{"formula": "MgZn2O3", "sg": "Cmc21", "xc": "HSE06 hybrid DFT", "magnetic moment per formula unit [μB]": 0.00}
{"formula": "Ba2RhCrO5", "sg": "Fmmm", "xc": "PBE+U", "remark": "another spin order may be lower", "magnetic moment per formula unit [μB]": 0.94}
{"formula": "tetragonal Co2Cu5", "sg": "I4/mmm", "xc": "vdW-DF-cx", "remark": "another spin order may be lower", "magnetic moment per formula unit [μB]": 3.00}
{"formula": "rhombohedral Ag2Bi4Se7", "sg": "R-3m", "xc": "r2SCAN+D4", "magnetic moment per formula unit [μB]": 0.00}
{"formula": "hexagonal CrF6KRb", "sg": "P63mc", "xc": "r2SCAN meta-GGA", "remark": "another spin order may be lower", "magnetic moment per formula unit [μB]": 2.00}
{"formula": "tetragonal Te3Ti", "sg": "P4/mmm", "xc": "DFT (PBEsol)", "remark": "another spin order may be lower", "magnetic moment per formula unit [μB]": 1.95}
{"formula": "orthorhombic Nd2Se3", "sg": "Pnma", "xc": "HSE06+D3", "remark": "4f moments left out", "magnetic moment per formula unit [μB]": 0.00}
{"formula": "triclinic Cu2O15V6", "sg": "P-1", "xc": "r2SCAN meta-GGA", "remark": "the magnetic order is undecided", "magnetic moment per formula unit [μB]": 0.61}
{"formula": "Mg2ScTi3S8", "sg": "R-3m", "xc": "r2SCAN meta-GGA", "magnetic moment per formula unit [μB]": 0.00}
{"formula": "trigonal Al2Fe9Ga", "sg": "P-3m1", "xc": "LDA (VWN)", "remark": "another spin order may be lower", "magnetic moment per formula unit [μB]": 20.47}
{"formula": "GaMoO2", "sg": "P-1", "xc": "r2SCAN meta-GGA", "magnetic moment per formula unit [μB]": 0.00}
{"formula": "monoclinic Ca2FeMgO12Si4", "sg": "C2", "xc": "r2SCAN+U", "magnetic moment per formula unit [μB]": 0.00}
{"formula": "Cu3Au-type InNi3", "xc": "r2SCAN meta-GGA", "magnetic moment per formula unit [μB]": 0.9}
{"formula": "orthorhombic B3V2", "sg": "Cmcm", "xc": "r2SCAN meta-GGA", "magnetic moment per formula unit [μB]": 0.00}
{"formula": "La5BiTe4", "sg": "I4/mmm", "xc": "r2SCAN+rVV10", "magnetic moment per formula unit [μB]": 0.00}
{"formula": "monoclinic IRaTe", "sg": "C2/m", "xc": "r2SCAN+rVV10", "magnetic moment per formula unit [μB]": 0.00}
{"formula": "Fe3Co4", "sg": "R-3", "xc": "r2SCAN meta-GGA", "magnetic moment per formula unit [μB]": 16.33}
{"formula": "tetragonal F4KNaNi", "sg": "I4mm", "xc": "DFT (PBEsol)", "magnetic moment per formula unit [μB]": 0.00}
{"formula": "Co2TiWO8", "sg": "Amm2", "xc": "r2SCAN+rVV10", "remark": "not the ground state", "magnetic moment per formula unit [μB]": 8.00}
{"formula": "trigonal F6Li2U", "sg": "P-31m", "xc": "r2SCAN+U", "magnetic moment per formula unit [μB]": 2.00}
{"formula": "rhombohedral Fe2Ni3", "sg": "R-3m", "xc": "r2SCAN+rVV10", "magnetic moment per formula unit [μB]": 7.55}
{"formula": "tetragonal LaNi4Zn8", "sg": "I4/mmm", "xc": "r2SCAN meta-GGA", "magnetic moment per formula unit [μB]": 0.00}
{"formula": "rutile MgF2", "sg": "P42/mnm", "xc": "r2SCAN meta-GGA", "magnetic moment per formula unit [μB]": 0.00}
{"formula": "trigonal Al4Hf3Ti5", "sg": "P-3m1", "xc": "r2SCAN meta-GGA", "magnetic moment per formula unit [μB]": 0.00}
{"formula": "monoclinic Al2S2Se", "sg": "Cc", "xc": "r2SCAN+rVV10", "magnetic moment per formula unit [μB]": 0.00}
{"formula": "hexagonal GeMnNi", "xc": "DFT-LDA", "remark": "other calculations of this phase find no net moment", "magnetic moment per formula unit [μB]": 2.59}
{"formula": "monoclinic Al3GeN5Zn", "sg": "P21", "xc": "HSE06 hybrid DFT", "magnetic moment per formula unit [μB]": 0.00}
{"formula": "2H-NbSe2", "xc": "r2SCAN meta-GGA", "remark": "the magnetic order is undecided", "magnetic moment per formula unit [μB]": 0.91}
{"formula": "triclinic Cu2F8RbSn", "sg": "P-1", "xc": "r2SCAN+U", "magnetic moment per formula unit [μB]": 1.00}
{"formula": "monoclinic CoCr3Te8", "sg": "C2/m", "xc": "r2SCAN meta-GGA", "remark": "other calculations of this phase find no net moment", "magnetic moment per formula unit [μB]": 7.95}
{"formula": "orthorhombic Br6MnPo", "sg": "Fdd2", "xc": "r2SCAN+U+rVV10", "remark": "the magnetic order is undecided", "magnetic moment per formula unit [μB]": 0.00}
{"formula": "tetragonal Al4MnRh2", "sg": "P4/mmm", "xc": "DFT (PBEsol)", "magnetic moment per formula unit [μB]": 0.00}